Simulation summary

monoclinic Ag(BF<sub>4</sub>)<sub>2</sub> [C2/m] by r2SCAN+rVV10 => hole effective mass along the b axis 1.4 mₑ, hole mass 13° off [101] 8.0 mₑ, hole mass 20° off [10−1] 40 mₑ
VNi14Zn [P4/mmm] by DFT (r2SCAN) => V<sub>zz</sub>(V) -1.10 ×10²¹ V/m², η of the EFG at V 0.00, magnitude of the V quadrupole coupling constant 1.39 MHz, highest nuclear quadrupole resonance frequency of vanadium 0.297 MHz, V<sub>zz</sub>(Zn) 0.15 ×10²¹ V/m², η of the EFG at Zn 0.00
orthorhombic SrB<sub>4</sub>O<sub>7</sub> [Pmn2<sub>1</sub>] by G0W0@r2SCAN => theoretical difference between the direct and fundamental G0W0 band gaps without excitonic effects 0.40 eV
rhombohedral CaNi<sub>4</sub>O<sub>8</sub> [R-3m] by hybrid DFT (HSE06) => optical dielectric constant 6.06, optical index n 2.46, Δn 1.074, sub-bandgap reflectance 0.178, clamped-ion polarisability 23.2 Å³ per formula unit
KYTe2 [R-3m] by r2SCAN + spin-orbit coupling => intrinsic electrical conductivity divided by the relaxation time at 900 K 0.0021 ×10¹⁸ per Ω m s
CaMg3GeN4 [Cm], La on Ca's site, in equilibrium with the phases into which the crystal would decompose by r2SCAN with HSE06 band edges => charge-state +1 formation energy (E<sub>F</sub> at the VB maximum) -1.28 eV, charge-state 0 formation energy (E<sub>F</sub> at the VB maximum) 1.02 eV, charge-state -1 formation energy (E<sub>F</sub> at the VB maximum) 3.48 eV
cubic ordered InAs<sub>0.75</sub>P<sub>0.25</sub> [P-43m] by r2SCAN+rVV10 => shear modulus of elasticity 29.8 GPa, Young's modulus of elasticity 77.1 GPa, ν 0.29, ρ<sub>calc</sub> 5.41 g/cm³, bulk modulus −V(∂P/∂V) 62.6 GPa, universal anisotropic index 0.69
Co2VIn [P4/mmm] by DFT (r2SCAN) => ε′(633 nm) 15, absorptive part ε<sub>2</sub> of the complex permittivity for 633 nm light 28